DFT results

Within r²SCAN with spin–orbit coupling, K2Zn5P4 in Cmcm, #63 is found to have a valence spin splitting of 0.00 meV, a valence spin splitting coefficient α of 0.00 eV Å, a conduction spin splitting of 0.00 meV and a conduction spin splitting coefficient α of 0.00 eV Å.

NiP2O7 in P21 was studied in r²SCAN with spin–orbit coupling, where its valence spin splitting equals 0.00 meV and its conduction spin splitting equals 8 meV.

Within r²SCAN with spin–orbit coupling, BaGaAlO4 in C2, #5 is found to have a valence spin splitting of 0.00 meV and a conduction spin splitting of 0.00 meV.

C6H4O4N2·2H2O in P-1, #2 was studied in r²SCAN with spin–orbit coupling, where its valence spin splitting equals 0.00 meV, its valence spin splitting coefficient α equals 0.00 eV Å, its conduction spin splitting equals 0.00 meV and its conduction spin splitting coefficient α equals 0.00 eV Å.

Within r²SCAN with spin–orbit coupling, Cu2ScGaO4 in P-3m1, #164 is found to have a valence spin splitting of 0.00 meV, a valence spin splitting coefficient α of 0.00 eV Å, a conduction spin splitting of 0.00 meV and a conduction spin splitting coefficient α of 0.00 eV Å.

Ba6Pd5O15 in C2, #5 was studied in r²SCAN with spin–orbit coupling, where its valence spin splitting equals 5 meV and its conduction spin splitting equals 12 meV.

Within r²SCAN with spin–orbit coupling, RhAsS in Pmn21 is found to have a valence spin splitting of 20 meV and a conduction spin splitting of 0.00 meV.

CsPaTeO6 in Imma, #74 was studied in r²SCAN with spin–orbit coupling, where its valence spin splitting equals 0.00 meV, its valence spin splitting coefficient α equals 0.00 eV Å, its conduction spin splitting equals 0.00 meV and its conduction spin splitting coefficient α equals 0.00 eV Å.

Within r²SCAN with spin–orbit coupling, PaVO5 in C2/c is found to have a valence spin splitting of 0.00 meV, a valence spin splitting coefficient α of 0.00 eV Å, a conduction spin splitting of 0.00 meV and a conduction spin splitting coefficient α of 0.00 eV Å.

C11H14OS in P-1, #2 was studied in r²SCAN with spin–orbit coupling, where its valence spin splitting equals 0.00 meV, its valence spin splitting coefficient α equals 0.00 eV Å, its conduction spin splitting equals 0.00 meV and its conduction spin splitting coefficient α equals 0.00 eV Å.

rutile SnO2 in P42/mnm was studied in r²SCAN with spin–orbit coupling, where its valence spin splitting equals 0.00 meV, its valence spin splitting coefficient α equals 0.00 eV Å, its conduction spin splitting equals 0.00 meV and its conduction spin splitting coefficient α equals 0.00 eV Å.

Within r²SCAN with spin–orbit coupling, KBC4N4 in I41/a is found to have a valence spin splitting of 0.00 meV, a valence spin splitting coefficient α of 0.00 eV Å, a conduction spin splitting of 0.00 meV and a conduction spin splitting coefficient α of 0.00 eV Å.